With HSE06+D3, we obtain for SbAsSe3 (Pnma) a computed energy gap of 0.86 eV.